Formula & Symmetry & System & Theory & Remark & Result \\
\hline
Sr3LaAlNb4SiO14 & P21 & interstitial H & a hydrogen-like model (on r2SCAN's band mass) & a hydrogen-like estimate & HSE06 defect acceptor level above the VBM 0.07 eV; deepest defect level from the nearest band edge (HSE06) 0.07 eV \\
germanium monosulfide & P2₁3, No. 198 & N_S & the study of a defect in HSE06 (with r2SCAN+rVV10's lattice and size correction) & - & HSE06 defect acceptor level above the VBM 0.31 eV; deepest defect level from the nearest band edge (HSE06) 0.31 eV \\
tungstenite (tungsten disulfide) & P6₃/mmc, No. 194 & Hᵢ & the study of a defect in HSE06 (with r2SCAN+rVV10's lattice and size correction) & - & HSE06 defect acceptor level above the VBM 1.27 eV; deepest defect level from the nearest band edge (HSE06) 0.50 eV; Hi donor depth below the CBM, calculated with the HSE06 hybrid functional 0.50 eV; H⁺ interstitial formation energy at the valence band edge with respect to gas-phase H₂ (HSE06 hybrid functional) 1.56 eV \\